Simulation summary

formula  functional  result
Ni₃Si (100)/MoO₃ (100) interface  r2SCAN+rVV10  shortest nearest-neighbor distance across the interface 1.86 Å; interface dipole potential -1.49 eV
ScGe (010)/cubic SrZrO₃ (110) interface  r2SCAN+rVV10  shortest nearest-neighbor distance across the interface 1.99 Å; interface dipole potential 0.05 eV
TaN (11-20) (P-62m)/KZnF₃ (100) interface  r2SCAN+rVV10  shortest nearest-neighbor distance across the interface 2.01 Å
Ti₂AlC (0001)/Bi₂O₂Te (103) interface  r2SCAN+rVV10  shortest nearest-neighbor distance across the interface 1.93 Å
Sr₃P₄ (100)/BaSnO₃ (100) interface  r2SCAN+rVV10  shortest nearest-neighbor distance across the interface 2.39 Å
Cu₃Au (110)/Ba₃P₄ (100) interface  r2SCAN+rVV10  shortest nearest-neighbor distance across the interface 2.24 Å; interface dipole potential 1.57 eV
Bi₄Se₃ (0001)/CdSnAs₂ (110) interface  r2SCAN+rVV10  shortest nearest-neighbor distance across the interface 2.80 Å; interface dipole potential -0.336 eV
SiO₂ (101) (I-42d)/SnS₂ (0001) interface  r2SCAN+rVV10  shortest nearest-neighbor distance across the interface 1.63 Å
P41212 Ti5Si4(100) on R3m InSe(0001)  r2SCAN+rVV10  shortest nearest-neighbor distance across the interface 2.45 Å; interface dipole potential -1.28 eV
R-3m Bi(01-12) on P4/nmm BaHfN2(001)  r2SCAN+rVV10  shortest nearest-neighbor distance across the interface 3.56 Å; interface dipole potential 1.90 eV
Fm-3m Ni(111) on Pnnm In4Se3(010)  r2SCAN+rVV10  shortest nearest-neighbor distance across the interface 2.32 Å; interface dipole potential 0.81 eV
CaTi₂O₄ (001)/InS (010) interface  r2SCAN+rVV10  shortest nearest-neighbor distance across the interface 2.69 Å; interface dipole potential -3.00 eV
VB (010)/cubic GaN (110) interface  r2SCAN+rVV10  shortest nearest-neighbor distance across the interface 1.85 Å; interface dipole potential -0.71 eV
LaPt₂ (110)/CaZrO₃ (100) interface  r2SCAN+rVV10  shortest nearest-neighbor distance across the interface 2.43 Å; interface dipole potential 0.708 eV
Ti₆Ge₅ (010)/SrMnO₃ (110) interface  r2SCAN+rVV10  shortest nearest-neighbor distance across the interface 1.77 Å
As (0001)/InGaSb₂ (100) [zincblende (110)] interface  r2SCAN+rVV10  shortest nearest-neighbor distance across the interface 3.23 Å; interface dipole potential 0.10 eV
NbP (001)/RhTe (10-10) interface  r2SCAN+rVV10  shortest nearest-neighbor distance across the interface 2.48 Å
TaB₂ (10-11)/As₂S₃ (010) interface  r2SCAN+rVV10  shortest nearest-neighbor distance across the interface 1.84 Å; interface dipole potential -0.443 eV
NbSe₂ (0001)/CuBSe₂ (110) interface  r2SCAN+rVV10  shortest nearest-neighbor distance across the interface 3.33 Å; interface dipole potential 0.70 eV
InGaP₂ (001) [zincblende (100)]/PtP₂ (100) interface  r2SCAN+rVV10  shortest nearest-neighbor distance across the interface 2.22 Å
Pnma Ni2Si(001) on Pm-3m K3OI(100)  r2SCAN+rVV10  shortest nearest-neighbor distance across the interface 1.65 Å; interface dipole potential 4.28 eV
Th (111)/ThTe (111) interface, fit 4  r2SCAN+rVV10  shortest nearest-neighbor distance across the interface 3.27 Å; work function of the film minus that of the substrate 0.796 eV
Ra (111)/Sb₂Te₂Se (0001) interface  r2SCAN+rVV10  shortest nearest-neighbor distance across the interface 3.45 Å; interface dipole potential -1.67 eV
Fm-3m Au(111) on I4mm BaSrTi2O6(100) [perovskite (110)], fit 3  r2SCAN+rVV10  shortest nearest-neighbor distance across the interface 2.32 Å; interface dipole potential 1.15 eV